DFT results

trigonal GaB5P6 in P3m1, +1.5% biaxial strain in the (10-10) plane by PBEsol -> DOS near EF (about ±0.4 eV) 0.113 states/eV per atom, energy relative to the unstrained structure 5.899 meV per atom, ⟨σ∥⟩ (tension positive) 5.011 GPa
orthorhombic Al2CuZnPd4 in Cmmm by PBEsol -> DOS near EF (about ±0.4 eV) 0.313 states/eV per atom, isotropic shear modulus μ (Hill approximation) 63.02 GPa, aggregate Young's modulus Y (VRH) 169.0 GPa, max. Γ phonon freq. (computed cell) 296.6 cm⁻¹, mixing enthalpy with respect to I4/mmm Pd2CuAl and I4/mmm Pd2ZnAl 1.795 meV per atom, Hill-averaged Poisson ratio 0.341
triclinic Mo9Ta2 in P-1, substitutional Nb impurity at the Ta site (NbTa), 1 in 6 by PBEsol -> DOS near EF (about ±0.4 eV) 0.514 states/eV per atom
triclinic Sn8Ge7Si in P1, substitutional P impurity at the Ge site (PGe) (site 6 of 7), 1 in 14 by HSE06 -> DOS near EF (about ±0.4 eV) 0.108 states/eV per atom
trigonal Sn2ZrSe6 in P-31c by rev-vdW-DF2 -> DOS near EF (about ±0.4 eV) 0.383 states/eV per atom
Sc3Rh2In4 in P-6 by r2SCAN+SOC -> DOS near EF (about ±0.4 eV) 0.508 states/eV per atom
trigonal VNbC in P3m1 by LDA -> DOS near EF (about ±0.4 eV) 0.653 states/eV per atom
orthorhombic Al3PtRu2 in Cmmm, substitutional Cd impurity at the Al site (CdAl) (14-fold site), 1 in 12 by GAM -> DOS near EF (about ±0.4 eV) 0.508 states/eV per atom
V11Cr in Cmmm by LDA -> DOS near EF (about ±0.4 eV) 1.555 states/eV per atom
Co3Pd2Ni5 in Cm, neutral Pd vacancy (next to 2 Co, 6 Ni and 5 Pd), 30-atom cell by r2SCAN-L -> DOS near EF (about ±0.4 eV) 1.229 states/eV per atom, spin polarization near the Fermi level -73.26 %, net spin magnetisation per cell 27.92 μ_B, largest local magnetic moment (spin contribution) 1.945 μ_B
monoclinic AuCu5Mg8Ge2 in C2/m, at 4 GPa by BEEF-vdW -> DOS near EF (about ±0.4 eV) 0.282 states/eV per atom
CdI2-type PdTe2, substitutional Ag impurity at the Pd site (AgPd), 1 in 9 by optB86b-vdW -> DOS near EF (about ±0.4 eV) 0.507 states/eV per atom